HSE predicts that Mg3Ga (Pm-3m) has a unit cell volume of 81.69 Å³, a number of formula units Z of 1 and a volume per atom of 20.42 Å³.

r²SCAN+D4 gives MgSiO3 post-perovskite a cell volume V (Z = 4) of 161.2 Å³.